Computed values

1. Gd2CF2 (P-3m1): r2SCAN mean electron mass 0.67 electron masses
2. Li2ZnBr4 (I-4): LDA mean electron mass 0.35 electron masses
3. Rb3ScNp2S6 (C2/m): r2SCAN+rVV10 mean electron mass 0.44 electron masses
4. K6O(PO4)Cl (F-43m): r2SCAN mean electron mass 0.54 electron masses
5. Mg2CoWO6 (P21/c): r2SCAN+U mean electron mass 4.20 electron masses
6. Mg2Al2Se5 (P-3m1), at 1 GPa: GLLB-SC mean electron mass 0.22 electron masses
7. α-quartz SiO2: PBEsol (remark: doubtful: the differences between the cells may be largely numerical noise or rounding) mean electron mass 0.50 electron masses [experimental value: SiO2 (amorphous): electron mass = 0.5 m_e (film, tunnelling effective mass, thermally grown thin oxide, Fowler-Nordheim tunnelling)]
8. Rb2PdSeS (C2/m): r2SCAN (remark: doubtful) mean electron mass 0.73 electron masses
9. RaVF6 (R-3m): r2SCAN (remark: doubtful) mean electron mass 7.78 electron masses
10. RbNaZrBr6 (P-31c): r2SCAN+rVV10 mean electron mass 9.30 electron masses
11. Cm(OH)3 (P63/m): r2SCAN mean electron mass 0.50 electron masses
12. Sr2InRuO6 (C2/m): r2SCAN mean electron mass 2.80 electron masses